DFT results

Formula	Symmetry	Method	Result
intermetallic MoCu$_3$	Pmmm	HSE06 hybrid DFT	unit cell volume 51.54 Å³; number of atoms in the cell 4; volume per atom 12.89 Å³
Mo3NP	Cmcm	HSE06 hybrid DFT	unit cell volume (20 atoms) 248.0 Å³
LuOI (lutetium oxide iodide)	P4/nmm	r2SCAN+D4	unit cell volume 137.6 Å³; number of atoms in the cell 6
lithium europium hafnium fluoride LiEuHfF$_7$	Cmcm	r2SCAN meta-GGA	unit cell volume 518.0 Å³; number of atoms in the cell 40
yttrium tungsten rhenium oxide Y$_{16}$W$_7$ReO$_{48}$	P1	r2SCAN meta-GGA	unit cell volume 936.0 Å³; number of formula units Z 1
Ba$_2$MgAsP	Cmc2$_1$	r2SCAN+rVV10	unit cell volume 625.2 Å³; number of atoms in the cell 20
NiAsSe	P2$_1$3	SevenNet-l3i5 (machine-learned potential)	unit cell volume (Z = 4) 202.1 Å³
Cu$_3$AgCd$_2$Si$_2$Se$_4$Te$_4$	C2	DFT (PBEsol)	unit cell volume 810.7 Å³; number of atoms in the cell 32; volume per atom 25.34 Å³
Ba$_4$CaTeO$_8$	Cmmm	r2SCAN+rVV10	unit cell volume (28 atoms) 469.6 Å³
yttrium aluminum oxide YAl$_3$O$_6$	R-3	LAK	unit cell volume (hexagonal axes, 30 atoms) 318.3 Å³; volume per atom 10.61 Å³
Mo2CrMn3	R-3m	PET-OMat-S (machine-learned potential)	unit cell volume (hexagonal axes, Z = 3) 225.3 Å³; volume per atom 12.51 Å³
Y$_6$P$_3$Se$_2$S	C2/m	r2SCAN meta-GGA	unit cell volume (Z = 2) 552.5 Å³; volume per atom 23.02 Å³